Calculated properties

[hybrid DFT (HSE06)] Sr7Hf(BO3)6 (R-3), (31-42) surface, ending in 2 O over O and BO, from the bulk band edges: surface electron affinity (EA) = 0.51 eV
[hybrid DFT (HSE06)] Ag2TeSeS2(010) surface (No. 9), top layer S, then Ag, from the bulk band edges: surface electron affinity (EA) = 4.37 eV
[AM05] LaAuO(101) surface (No. 129), 10.6 Å thick film: surface electron affinity (EA) = 3.11 eV
[DFT (r2SCAN)] iron trialuminide (FeAl3) (No. 136), (111) surface, top layer a half layer of Al, then Al, from the bulk band edges: surface electron affinity (EA) = 4.15 eV
[hybrid DFT (HSE06)] SrPt2S4(100) surface (No. 11), top layer S, then S and 2 Pt, from the bulk band edges: surface electron affinity (EA) = 4.33 eV
[DFT (LDA)] δ-Y4Zr3O12(10-11) surface, 9.6 Å thick film: surface electron affinity (EA) = 2.16 eV
[DFT (r2SCAN)] Ruddlesden-Popper SrLa2Al2O7(101) surface (No. 139), top layer AlO, then O, from the bulk band edges: surface electron affinity (EA) = 2.69 eV
[DFT (r2SCAN)] ordered Cd0.25Zn0.75S(010) surface (No. 8), 9.6 Å thick film: surface electron affinity (EA) = 3.56 eV